First-principles data

Q: What does r2SCAN meta-GGA give for YbBe2H6 (P-1)?
A: The unit cell volume (Z = 1) is 84.60 Å³.

Q: What does r²SCAN+rVV10 give for Cu2ZrBr6 (R-3)?
A: The unit-cell volume (hexagonal axes) is 721.7 Å³ and the number of formula units Z is 3.

Task: estimate the r2SCAN meta-GGA result for MnAg₂AuS₄ (manganese silver gold sulfide) (I4̄2m).
Answer: unit cell volume 345.2 Å³, number of formula units Z 2 and volume per atom 21.58 Å³

Q: What does rVV10 give for CaSnSe₂ (calcium tin selenide) (P4/mmm)?
A: The unit-cell volume (4 atoms) is 110.3 Å³ and the volume per atom is 27.57 Å³.

Task: estimate the PBE+D3(BJ) result for Se1 Te1 V1 (P3̄m1).
Answer: cell volume V 130.1 Å³ and number of atoms in the cell 6

Q: What does r²SCAN+rVV10 give for Pt1 S3 Se3 Sn2 (Cm)?
A: The volume of the conventional unit cell (Z = 2) is 417.7 Å³.

Task: estimate the rev-vdW-DF2 result for ordered Bi₂Te₁.₅S₁.₅ (Pmn2₁).
Answer: unit cell volume 624.3 Å³, number of atoms in the cell 20 and volume per atom 31.21 Å³

Task: estimate the PET-OMAD-S (machine-learned potential) result for Br1 Ca2 P1 (R3̄m).
Answer: unit cell volume (hexagonal axes, Z = 3) 313.5 Å³

Task: estimate the DFT-LDA result for Al1 Cu1 S1 Te1 (I2₁2₁2₁).
Answer: conventional cell volume (Z = 4) 344.6 Å³

Q: What does r2SCAN meta-GGA give for Mg6SSe5 (Cm)?
A: The unit cell volume is 613.1 Å³ and the number of formula units Z is 2.

Q: What does RPBE give for Ga3 Ge2 Nd3 O10 S3 (P6̄2c)?
A: The unit-cell volume (42 atoms) is 687.5 Å³ and the volume per atom is 16.37 Å³.

Q: What does rVV10 give for S1 Se1 Ti1 (Pmn2₁)?
A: The unit cell volume (12 atoms) is 257.2 Å³ and the volume per atom is 21.43 Å³.

Task: estimate the r2SCAN meta-GGA result for CoCuP (cobalt copper phosphide) (F4̄3m).
Answer: conventional cell volume (12 atoms) 145.7 Å³ and volume per atom 12.14 Å³

Task: estimate the DFT (PBEsol) result for Ba2AuNiSb2 (P-6m2).
Answer: unit cell volume 172.8 Å³, number of atoms in the cell 6 and volume per atom 28.81 Å³

Task: estimate the r2SCAN meta-GGA result for RbCuScS₃ (rubidium copper scandium sulfide) (Cmcm).
Answer: unit cell volume 551.0 Å³, number of formula units Z 4 and volume per atom 22.96 Å³

Task: estimate the DFT (PBE) result for ordered Cs₀.₅Rb₀.₅O (Imm2).
Answer: conventional cell volume (8 atoms) 202.2 Å³

Task: estimate the MACE-MPA-0 (machine-learned potential) result for ordered W₀.₅Mo₀.₅Co₃ (P6̄m2).
Answer: unit cell volume 92.60 Å³, number of atoms in the cell 8 and volume per atom 11.58 Å³

Q: What does PBE+D3(BJ) give for S2 Se2 Ta1 W1 (P3m1)?
A: The conventional cell volume (6 atoms) is 115.6 Å³.

Task: estimate the MACE-MPA-0 (machine-learned potential) result for Al1 B3 N2 Sb2 (R3m) (remark: doubtful: it relaxed to a cell whose proportions differ from the given one's by over 8%).
Answer: conventional cell volume (hexagonal axes, Z = 3) 314.0 Å³ and volume per atom 13.08 Å³

Task: estimate the r²SCAN+U result for K₂FeV₂O₇ (potassium iron vanadium oxide) (P4̄2₁m).
Answer: cell volume (Z = 2) 406.3 Å³ and volume per atom 16.93 Å³

Q: What does rMS-RPBEl give for Cs2MgPbTe4 (I-42m)?
A: The volume of the unit cell is 721.0 Å³ and the number of formula units Z is 2.

Q: What does PET-OMat-S (machine-learned potential) give for Cs₂Na₂HfTe₄ (cesium sodium hafnium telluride) (C222)?
A: The unit-cell volume (18 atoms) is 824.9 Å³.

Q: What does LAK give for BaSi₂ (barium silicide) (P4₂/nmc)?
A: The unit cell volume is 453.1 Å³ and the number of atoms in the cell is 12.

Task: estimate the optB88-vdW result for CdO (cadmium oxide) (Fm3̄m).
Answer: cell volume 107.8 Å³, number of formula units Z 4 and volume per atom 13.48 Å³